Calculated properties

formula	symmetry	system	method	remark	result
PtBi4	I4_1/a	-	r2SCAN+rVV10	-	optical dielectric constant (real part, 633 nm) -8.1; imaginary relative permittivity (2nk) at 633 nm 25
TiTaBi2	Cm	-	r2SCAN+rVV10	-	mass per unit volume 12.01 g/cm3; decomposition energy ΔE_d (compound minus competing phases) 51 meV per atom; cohesive energy of the solid 4.69 eV atom⁻¹
Ge4SiC	I-4m2	Sb_Ge (next to 2 C and 2 Ge), 1 in 20	OFR2	doubtful: it includes the strain energy of another functional's geometry	substitutional energy 0.72 eV
Y5GaTe5	C2/m	-	r2SCAN+rVV10	-	shear modulus of elasticity 32.6 GPa; elastic modulus (E) 80.4 GPa; Poisson's coefficient ν 0.24; mass per unit volume 5.62 g/cm3; incompressibility K 50.2 GPa; A_U 0.96
Sr2Pd6Ge	C2/m	-	DFT (r2SCAN)	-	ρλ along the worst axis 30.4 ×10⁻¹⁶ Ω m²
YPd4In2Al	R-3m	-	DFT (r2SCAN)	-	EFG tensor eigenvalue V_zz for Al -1.62 ×10²¹ V/m²; asymmetry parameter of the electric field gradient at Al 0.00; Al quadrupolar coupling constant C_Q (absolute value) 5.74 MHz; highest-frequency Al NQR line 1.72 MHz
SrIrPdSi2	I-4m2	-	DFT (r2SCAN)	-	volume per atom 18.1 Å3/atom
(001) In3AsS6 surface	P-1	-	r2SCAN+rVV10	-	surface formation energy 0.34 J/m²